Computed values

compound, symmetry, method, remark, net magnetic moment [μB/formula unit]
EuAgAs, P63/mmc, r2SCAN, -, 7.00
MgNiO2, R-3m, WC, other calculations of this phase find no net moment, 2.0
RuRh, Pm-3m, LDA, doubtful, 0.00
Y7CuIr16O48, P31m, r2SCAN, the magnetic order is undecided, 1.97
ScCu2O4, I41/a, HSE06, other calculations of this phase find no net moment, 1.00
Mg2YFe2, I4/mmm, r2SCAN+rVV10, another spin order may be lower, 4.08
Cs2ZnSiO4, Imm2, r2SCANh, -, 0.00
Sr2CrTcO6, Cmc21, r2SCAN+U, -, 1.0
Na3Bi2O2F5, I4/mmm, r2SCAN, -, 0.00
Cs2CaBr4, I4/mmm, r2SCAN+rVV10, -, 0.00
Li2Ca3N6, P63/mcm, r2SCAN+rVV10, the magnetic order is undecided, 0.28
Rb2CuVS4, Fddd, r2SCAN, -, 0.00
Y2Ni2O7, P-1, r2SCAN, the magnetic order is undecided, 6.00
ZrCoRhSn, F-43m, r2SCAN, -, 2.0
Sr6PdBi2, P-62m, r2SCAN+rVV10, -, 0.65
Eu2Mn9Ru3As7, P-6, PBE+U, another spin order may be lower, 3.59
Fe5Co2Ni, I4/mmm, r2SCAN, -, 18.85
Ir4Co, I4/m, PBEsol, other calculations of this phase find no net moment, 1.40
MnCoZn2, P4/mmm, HSE06, another spin order may be lower, 5.56
LiGaO2, I-42d, HSE06, -, 0.00
rock-salt EuTe, Fm-3m, r2SCAN+D3, -, 7.0
GaAlTeSe, Fmmm, r2SCAN+D4, -, 0.00
Mn2GaAl2Ge, P4mm, PBEsol, another spin order may be lower, 3.90
CsNiS2, R-3m, SOGGA, another spin order may be lower, 1.00